DFT results

According to AM05, the Co-Pd compound Co$_5$Pd (P4/mmm) has a D(E) averaged from about 0.4 eV below to about 0.4 eV above E$_F$ of 1.111 states/eV per atom, a spin polarisation of the electronic states near the Fermi level of -64.86 % and a maximum spin magnetic moment on a single atom of 1.752 μB.

According to r²SCAN+SOC, neutral $\mathrm{Pd_{La}}$ (next to 8 Cu and 4 Pd) in La-Pd-Cu compound La$_2$PdCu$_3$ (Fmmm) (36-atom simulation cell) has a D(E) averaged from about 0.4 eV below to about 0.4 eV above E$_F$ of 0.557 states/eV per atom.

At the GGA-PBEsol level, $\mathrm{Mg_{Nb}}$ (5-fold site) in gamma-Nb$_4$N$_3$ (I4/mmm) (doped with 12.5% magnesium) shows a D(E) averaged from about 0.4 eV below to about 0.4 eV above E$_F$ of 0.390 states/eV per atom.

According to r²SCAN, Cs2TlMnCl6 (Fm-3m) has a D(E) averaged from about 0.4 eV below to about 0.4 eV above E$_F$ of 0.164 states/eV per atom, a spin polarisation of the electronic states near the Fermi level of 95.95 % and a maximum spin magnetic moment on a single atom of 4.050 μB.

At the MS-B86bl level, $\mathrm{Re_{Ag}}$ in Pt-Ag compound PtAg$_3$ (Pm$\bar{3}$m) (1 out of 24) shows a D(E) averaged from about 0.4 eV below to about 0.4 eV above E$_F$ of 0.396 states/eV per atom.

At the GGA-PBEsol level, La3ScO (Pm-3m) shows a D(E) averaged from about 0.4 eV below to about 0.4 eV above E$_F$ of 0.992 states/eV per atom.

According to r²SCAN, $\mathrm{Pt_{Cu}}$ (4-fold site) in barium magnesium copper antimonide Ba$_2$MgCu$_3$Sb$_4$ (C222) (1 out of 9) has a D(E) averaged from about 0.4 eV below to about 0.4 eV above E$_F$ of 0.230 states/eV per atom.

According to N12, neutral $\mathrm{O_{i}}$ in radium platinum bismuth oxide RaPtBiO$_6$ (P312) (27-atom simulation cell) has a D(E) averaged from about 0.4 eV below to about 0.4 eV above E$_F$ of 0.719 states/eV per atom.

According to optB86b-vdW, Al$_2$NP (Pmm2) has a D(E) averaged from about 0.4 eV below to about 0.4 eV above E$_F$ of 0.056 states/eV per atom.

According to r²SCAN, the Ir-Rh-Pt compound IrRhPt$_{10}$ (I4/mmm) (biaxially strained by +3% in the (001) plane) has a D(E) averaged from about 0.4 eV below to about 0.4 eV above E$_F$ of 1.442 states/eV per atom, a strain energy of 21.69 meV atom⁻¹ and a direction-averaged in-plane stress σ$_{ip}$ (positive for tension) of 6.704 GPa.

According to r²SCAN+SOC, B2 RuAl (Pm-3m) has a D(E) averaged from about 0.4 eV below to about 0.4 eV above E$_F$ of 0.733 states/eV per atom.

At the GGA-PBEsol level, Zr2Al (Amm2) shows a D(E) averaged from about 0.4 eV below to about 0.4 eV above E$_F$ of 0.867 states/eV per atom.